Calculated properties

crystal, symmetry, system, theory, remark, result
PdIrO4, I41md, -, r²SCAN, -, cell volume per atom 11 A^3/atom
2H beta-cuprous thiocyanate, -, holes, r2SCAN with spin–orbit coupling, -, Seebeck coefficient at 600 K and a carrier concentration of 1e+18 cm⁻³ 651 uV/K; Seebeck coefficient at 600 K and a carrier concentration of 1e+19 cm⁻³ 454 uV/K; Seebeck coefficient at 600 K and a carrier concentration of 1e+20 cm⁻³ 261 uV/K; Seebeck coefficient at 600 K and a carrier concentration of 1e+21 cm⁻³ 97 uV/K
orthorhombic Ti2VSi6, C222, -, r²SCAN, -, ħω_max 55 meV
hexagonal Ca2Cu3Si, P6_3/mmc, -, r²SCAN, -, volume-normalized absorption cross section of a small nanosphere in water (400–700 nm) 18 μm²/μm³; volume-normalized absorption cross section of a small nanosphere in water (700–1350 nm) 5.7 μm²/μm³
monoclinic Co3Cr(PO4)4, Pm, -, r2SCAN+U, -, energy above hull (E_hull) 46 meV per atom; crystal density 3.82 g/cc
Ca2MnPt3Ge4, P-4m2, "(112) surface, ending in PtGe over Ca2MnPtGe2", r²SCAN, -, surface energy σ 0.9 J m-2
Pb2Sb2O7, Ima2, holes, HSE06 with spin–orbit coupling, -, Seebeck coefficient at 300 K and a carrier concentration of 1e+18 cm⁻³ 728 uV/K; Seebeck coefficient at 300 K and a carrier concentration of 1e+19 cm⁻³ 530 uV/K; Seebeck coefficient at 300 K and a carrier concentration of 1e+20 cm⁻³ 332 uV/K; Seebeck coefficient at 300 K and a carrier concentration of 1e+21 cm⁻³ 140 uV/K
Pd2OCl2, I41/amd, -, r2SCAN shifted to the HSE06 gap, -, calculated offset of the absorption onset above the band gap 0.24 eV; direct-transition absorption onset at α = 10 × 10⁴ cm⁻¹ 2.79 eV; direct-transition absorption coefficient α(589 nm) 0.00 per μm; ideal solar cell efficiency for a 0.5 μm thick absorber with direct absorption only 7.4 %
Cs3CuCl5, I422, -, r2SCAN+U+rVV10, -, energy above hull (E_hull) 22 meV per atom; crystal density 3.54 g/cc
Mg4Rh7As6, Im-3m, -, r²SCAN, -, crystal density 7.96 g/cc; signed distance to the hull of all other phases (positive above) -72 meV per atom; E_coh 4.36 eV/atom; N(EF) 0.33 per eV per atom
orthorhombic InGaAlSb3, Imm2, "antimony vacancy, at (0, 0.5, 0.91) on the 2b Wyckoff position", r2SCAN+rVV10 with HSE06 band edges, further charges may be stable, ZPL of the conduction-band-to-defect transition (initial charge state +1) 0.61 eV; E_rel (e⁻ capture at q = +1) 0.37 eV; average phonon energy ⟨ħω⟩ for electron trapping at a defect of charge +1 10 meV; lower-bound Huang-Rhys factor for capture of an electron by the defect with charge +1 37.6; configuration-coordinate crossing-point barrier for electron capture by the +1 charge state 0.04 eV
Nb4N5, I4/m, dilute Ta solute on Nb's site, r²SCAN, with a chemical potential of -2.73 eV for the replaced atom, E_sol relative to the pure solute element -2.90 eV
orthorhombic Ta2NbWRu2, Cmmm, -, MACE-MPA-0 (machine-learned potential), -, lowest optical-branch frequency at the BZ center (negative for an imaginary mode) 92.48 1/cm
rhombohedral Co3Se8, R-3, -, r²SCAN, -, T_Curie 121 K; magnetic transition temperature from mean-field theory (MFT) 171 K; paramagnetic Curie–Weiss temperature 171 K; magnon band width 402 meV
monoclinic Sc4N2S3, C2/m, -, r²SCAN, -, electron effective mass m* 1.20 m₀
BiScO3, C2/c, -, HSE06 with spin-orbit coupling, -, calculated energy band gap 3.6 eV